First-principles data

According to r²SCAN with spin–orbit coupling, electrons in SnAgAsTe$_3$ (P2$_1$/m) (remark: The undoped crystal's own electrons and holes change the coefficient by 10 μV/K or more up to 10¹⁹ per cm³ at 600 K and up to 10²⁰ at 900 K, and the second set's often at heavier doping and lower temperature too. Those values hang on the gap, and on giving electrons and holes the same relaxation time. r2SCAN usually makes a gap too narrow. HSE06 gives these bands a gap of 0.54 eV) has a thermoelectric power (TEP) at 600 K with doping of 1e+18 per cubic centimetre of -149 μV/K, a thermoelectric power (TEP) at 600 K with doping of 1e+19 per cubic centimetre of -329 μV/K, a thermoelectric power (TEP) at 600 K with doping of 1e+20 per cubic centimetre of -222 μV/K and a thermoelectric power (TEP) at 600 K with doping of 1e+21 per cubic centimetre of -78 μV/K. According to hybrid DFT (HSE06), migration of the Ag interstitial in diindium trioxide (Ia$\bar{3}$) (bixbyite, singly positive) has a three-dimensional migration energy of 1.19 eV.